We ran r2SCAN meta-GGA on HgTe2O5 [Pbcn] and found that its computed Kane energy at the minimum direct band gap is 0.00 eV.
We ran HSE06@PBE on rhombohedral KNbO3 [R3m] (+0.5% uniaxial strain along [0001]) and found that its computed band gap E_g is 4.02 eV.
We ran HSE06 hybrid DFT on half-Heusler NiSbSc (ε_[001] = +1.2%, uniaxial) and found that its computed direct gap E_g,dir is 1.637 eV.
We ran r2SCAN+rVV10 on BiPt2Te [R-3m, #166] and found that its crystallographic density D_x is 12.61 g/cm^3, its cohesive energy is 4.47 eV atom⁻¹ and its DOS at the Fermi level is 0.37 per eV per atom.
When wurtzite ZnTe [P63mc] is calculated with DFT-LDA, the direction-averaged hole mass m_h (harmonic mean) is 0.206 m0. As measured, ZnTe (F-43m) has a hole mass of 0.65 m_e (298 K).
We ran r2SCAN+rVV10 on elpasolite Cs2NaLaCl6 [Fm-3m] and found that its crystallographic density D_x is 3.30 g/cm^3, its energy above the convex hull of competing phases is 17 meV/atom and its cohesive energy is 3.99 eV atom⁻¹. When Cs2NaLaCl6 (elpasolite, Fm-3m) is measured, the density is 3.26 g/cm³ (single crystal, Ce-doped).
When CuMgO2 [P-4m2, #115] is calculated with GGA-PBEsol, the crystallographic density D_x is 4.686 g/cm^3, the average nearest-neighbor distance ⟨d_NN⟩ is 1.955 Å, the lattice parameter along the a axis is 3.601 Å, the cell length c is 3.275 Å and the mean bond length between the Cu site and its 4 nearest neighbours is 1.928 Å.
When Li2CoS2 [I212121] is calculated with GGA-PBEsol, the crystallographic density D_x is 2.86 g/cm^3.
We ran r2SCAN meta-GGA on rutile-type CaCl2 (external pressure of 1.5 GPa) and found that its direction-averaged hole mass m_h (harmonic mean) is 2.014 m0.
When Br4H8N2 [I4/mmm, #139] is calculated with DD-RSH-CAM with spin-orbit coupling, the computed DD-RSH-CAM direct–fundamental gap difference E_g,dir − E_g is 0.00 eV.
When the (103) surface of ZrNi2Si2 [I4/mmm] is calculated with r2SCAN meta-GGA, the E_ad of H using r²SCAN is -0.29 eV.
When CSi [P-6m2, #187] (-1.5% biaxial (0001) strain at constant perpendicular cell length) is calculated with rev-vdW-DF2, the lowest Γ-point phonon frequency excluding acoustic modes (imaginary reported as negative) is 67.14 1/cm.